Computed values

compound	symmetry	method	remark	result
CsScNb2O7	P4/mmm	DFT (r2SCAN)	-	volume of the unit cell 165.3 Å³; number of formula units Z 1
Sn₁₅CsTe₁₅I	#1	DFT (r2SCAN)	-	volume of the unit cell 1108 Å³; number of atoms in the cell 32; volume per atom 34.63 Å³
KNdSe2	R-3m	DFT-PBEsol	-	volume of the conventional unit cell (hexagonal axes) 359.2 Å³; number of atoms in the cell 12
TaSb₄	#15	PET-OMat-S (machine-learned potential)	-	cell volume (Z = 4) 577.7 Å³
PtFeHf₂Sb₂	#122	PBEsol+U	-	volume of the conventional unit cell 462.3 Å³; number of formula units Z 4
Zn₃Ta	#123	SevenNet-0 (machine-learned potential)	doubtful: it relaxed to a cell whose proportions differ from the given one's by over 8%	volume of the conventional unit cell 60.64 Å³; number of formula units Z 1; volume per atom 15.16 Å³
CrSeTe	#156	rev-vdW-DF2	-	unit cell volume (Z = 1) 67.85 Å³
Ta₂B₃Se	#164	vdW-DF3-opt2	-	volume of the conventional unit cell 143.9 Å³; number of atoms in the cell 12
Pb₂Ca	#194	revPBE	-	cell volume V 204.8 Å³; number of atoms in the cell 6
PAsO4	Pnma	PBE+D3(BJ)	-	unit-cell volume 306.5 Å³; number of formula units Z 4
BiRb₂CsF₆	#146	CAM-B3LYP	-	cell volume V (hexagonal axes) 702.8 Å³; number of atoms in the cell 30
NiCuYGe₂	#119	PET-OMat-S (machine-learned potential)	-	cell volume V (Z = 2) 165.2 Å³; volume per atom 16.52 Å³
LiCa5Hg5Sn	Imm2	DFT (r2SCAN)	-	unit-cell volume (24 atoms) 612.8 Å³
Rh₆YLaB₄	#47	DFT (r2SCAN)	-	volume of the unit cell 160.3 Å³; number of formula units Z 1
magnesium oxide	#225	PET-MAD-S 1.6 (machine-learned potential)	-	volume of the unit cell (Z = 4) 74.23 Å³
ScSbTe₃	#62	PET-OMat-S (machine-learned potential)	-	unit-cell volume 674.6 Å³; number of formula units Z 4
ordered LiCl₀.₅Br₀.₅	#38	DFT-PBE	-	unit cell volume (8 atoms) 166.0 Å³
cubic BAs	F-43m	AM05	-	unit cell volume (Z = 4) 108.9 Å³
Cu₃Mg₂Si	#194	DFT (r2SCAN)	-	cell volume 167.8 Å³; number of atoms in the cell 12
osbornite (titanium nitride)	-	GFN1-xTB (tight binding)	-	unit cell volume 73.50 Å³; number of atoms in the cell 8
InAuTi	#194	DFT (r2SCAN)	-	unit cell volume (6 atoms) 112.9 Å³
AgSrBaSb	#216	DFT (r2SCAN)	-	unit-cell volume 540.0 Å³; number of formula units Z 4
bismuth dioxide	#15	MACE-MPA-0 (machine-learned potential)	-	volume of the conventional unit cell (24 atoms) 360.9 Å³
Ga₂Sc	#74	DFT (r2SCAN)	-	unit-cell volume 212.4 Å³; number of formula units Z 4
ordered Hf₀.₅Ti₀.₅SnSeTe₃	#1	rVV10	doubtful: it relaxed to a cell whose proportions differ from the given one's by over 8%	unit cell volume (12 atoms) 366.3 Å³
otavite (cadmium carbonate)	#167	CHGNet 0.3.0 (machine-learned potential)	-	volume of the conventional unit cell (hexagonal axes, Z = 6) 362.9 Å³
TaCuO₃	#167	PBEsol+U	-	unit cell volume (hexagonal axes, Z = 6) 328.8 Å³; volume per atom 10.96 Å³
Pd₉HfMg₂	#123	DFT (r2SCAN)	-	unit cell volume 185.2 Å³; number of formula units Z 1
CuAgCs₂O₄	#38	DFT-PBEsol	-	cell volume V 362.3 Å³; number of formula units Z 2; volume per atom 22.64 Å³
BaSe₂S	#9	DFT (LDA)	doubtful: it relaxed to a cell whose proportions differ from the given one's by over 8%	cell volume V (16 atoms) 460.2 Å³
AlAgRb₂Sb₂	#72	r²SCAN+rVV10	-	conventional cell volume 751.9 Å³; number of atoms in the cell 24
SnZnPSb	#25	DFT-PBEsol	-	volume of the unit cell 108.0 Å³; number of atoms in the cell 4